DFT-PBEsol run on LuTeCl [P4/nmm], on the lattice of CeTeCl finished: lowest zone-center optical phonon frequency (negative if imaginary) = 40.47 cm-1
DFT-r2SCAN run on Ga2Se2Te [No. 109], -4.5% isotropic strain within the (110) plane finished: lowest zone-center optical phonon frequency (negative if imaginary) = 46.77 cm-1
DFT (LDA) run on B11 TiCu finished: lowest zone-center optical phonon frequency (negative if imaginary) = 197.6 cm-1
DFT-PBEsol run on B1 ZnSe, (001) plane strained biaxially by +3%, remaining dimensions unchanged finished: lowest zone-center optical phonon frequency (negative if imaginary) = -50.65 cm-1
DFT-HSE06 run on ZrCo2Sb2 [No. 139] finished: lowest zone-center optical phonon frequency (negative if imaginary) = 69.50 cm-1
DFT-r2SCAN run on Mg3Cd3S5Se [No. 156] finished: lowest zone-center optical phonon frequency (negative if imaginary) = 29.97 cm-1, mean phonon thermal conductivity κ_ph at a temperature of 300 K = 9.730 W/m-K, phonon thermal conductivity κ_ph in the plane normal to c at 300 K = 12.08 W/m-K, average lattice thermal conductivity of the isotopically pure crystal at 300 K = 10.15 W/m-K
rVV10 run on Sn2O3 [No. 148], +1.2% isotropic strain within the (0001) plane finished: lowest zone-center optical phonon frequency (negative if imaginary) = 107.4 cm-1
PET-OMat-S (machine-learned potential) run on SrNi2Zn3 [No. 191] finished: lowest zone-center optical phonon frequency (negative if imaginary) = 94.64 cm-1